{"formula": "Co2Pt3Ni2", "sg": "R3m", "xc": "PBEsol", "unit cell volume (hexagonal axes, 21 atoms) [Å³]": 268.2}